Computed values

compound & space group & theory & remark & theoretical offset of the absorption onset above the band gap [eV] & lowest photon energy with direct absorption coefficient α$_{dir}$ ≥ 10 μm⁻¹ [eV] & direct optical absorption coefficient α at λ = 589 nm [per μm] & maximum theoretical PV efficiency for a 0.5-micrometer-thick absorber (direct absorption only) [%] \\
\hline
CaGe$_{3}$Se$_{4}$ & No. 6 & r2SCAN+rVV10 shifted to the HSE06 gap & - & 0.14 & 1.53 & 27 & 27.3 \\
GeLi$_{2}$OS$_{3}$Yb & No. 8 & r2SCAN shifted to the HSE06 gap + SOC & - & 0.02 & 2.22 & 2.4 & 19.7 \\
Cs$_{3}$La$_{2}$NpSe$_{6}$ & No. 12 & r2SCAN+rVV10 shifted to the HSE06 gap & - & 0.13 & 3.79 & 0.00 & 16.7 \\
Ho$_3$CuSiSe$_7$ & P6$_3$, hexagonal & r2SCAN shifted to the HSE06 gap & 4f levels left out & 0.37 & 3.33 & 0.00 & 5.7 \\
K3InAs2 & Ibam & r2SCAN+rVV10 shifted to the HSE06 gap & - & 0.15 & 2.18 & 7.6 & 29.3 \\
CsCo2PdBr8 & R-3 & r2SCAN+U+rVV10 shifted to the HSE06 gap & - & 0.17 & 1.79 & 16 & 25.6 \\
Ag$_{2}$As$_{2}$K$_{3}$Rb & No. 6 & r2SCAN+rVV10 shifted to the HSE06 gap & - & 0.37 & 2.39 & 0.45 & 17.5 \\
AgCl$_{6}$Cs$_{2}$Hg & No. 139 & r2SCAN+rVV10 shifted to the HSE06 gap & - & 0.13 & 1.02 & 24 & 26.0 \\
AsBiCaMg$_{2}$ & No. 156 & r2SCAN+rVV10 shifted to the HSE06 gap & - & 0.33 & 2.35 & 2.5 & 23.7 \\
As$_{4}$Ca$_{3}$Si & No. 62 & r2SCAN shifted to the HSE06 gap & - & 0.13 & 2.01 & 19 & 24.0 \\
Bi$_{2}$La$_{4}$S$_{9}$ & No. 62 & r2SCAN+rVV10 shifted to the HSE06 gap & - & 0.56 & 2.88 & 0.30 & 13.7 \\
BiBrCdS$_{2}$ & No. 12 & r2SCAN shifted to the HSE06 gap & - & 0.44 & 3.29 & 0.00 & 4.4 \\
F$_{8}$Rb$_{3}$W & No. 36 & r2SCAN+U shifted to the HSE06 gap & - & 1.56 & 6.19 & 0.28 & 0.6 \\
BiRuO4 & Cmcm & r2SCAN shifted to the HSE06 gap & - & 0.22 & 2.34 & 0.00 & 16.5 \\
ordered K$_{2.5}$Li$_{0.5}$As & No. 194 & r2SCAN+rVV10 shifted to the HSE06 gap & - & 0.35 & 2.15 & 9.6 & 20.7 \\
MnO$_{12}$TiV$_{4}$ & No. 5 & r2SCAN+U shifted to the HSE06 gap & - & 0.01 & 3.06 & 0.00 & 12.3 \\